Simulation summary

HSE06+BSE gives Y₂Pd₂O₅ [P4₂/m] a lowest optically allowed excitonic transition energy of 2.759 eV.

HSE06+BSE gives Cs₂PdH₃Cl [Amm2] a lowest optically allowed excitonic transition energy of 2.599 eV.

HSE06+BSE predicts that IrC6N6H3 [P-31m] has a lowest optically allowed excitonic transition energy of 5.759 eV and a refractive index at 589 nm including excitonic effects of 1.787.